Computed values

tetragonal AcSbO4 (I4_1/a) by r2SCAN → total spin moment 0.00 μB/formula unit
hexagonal CuRhO2 (P6_3/mmc) by r2SCAN → total magnetic moment per formula unit 0.00 μB